Simulation summary

When Rb3VBr6 (P21/c) is calculated with r²SCAN+U+rVV10, the site moments (V) is 1.85 μB. When fergusonite holmium orthoniobate is calculated with r2SCAN meta-GGA, the rms displacement at 298 K (Ho, a) is 0.065 Å, the rms displacement at 298 K (Ho, b) is 0.064 Å, the rms displacement at 298 K (Ho, c) is 0.066 Å, the rms displacement at 298 K (Nb, a) is 0.062 Å, the rms displacement at 298 K (Nb, b) is 0.068 Å and the rms displacement at 298 K (Nb, c) is 0.058 Å. When the (010) surface of Ba2CaPd3O6 (Fmmm) (top layer half a layer of Ba, then Ba, from the bulk band edges) is calculated with r2SCAN meta-GGA, the surface electron affinity is 0.17 eV. When RbC4N5 (P21/c) is calculated with r2SCAN meta-GGA, the isochoric specific heat at 298 K is 0.712 J/(g K). We ran HSE06 hybrid DFT on Zn2FeSbO6 (R3) and found that its calculated band gap is 3.63 eV. We ran PET-OMat-S (machine-learned potential) on V6MoFe (P4/mmm) (+2.4% biaxial strain parallel to (001), zero out-of-plane strain) and found that its energy relative to the unstrained cell is 20.23 meV/atom and its mean in-plane stress, positive in tension is 9.685 GPa. When TaV4W (F-43m) is calculated with r2SCAN meta-GGA, the mean Bader charge (Ta) is 0.52 e, the mean Bader charge (V) is 0.11 e and the mean Bader charge (W) is -0.97 e. We ran r2SCAN meta-GGA on Ag4ZnGa4 (I4/mmm) and found that its nearest neighbours (Ag–Zn) is 2.84 Å and its nearest neighbours (Ga–Ga) is 2.85 Å.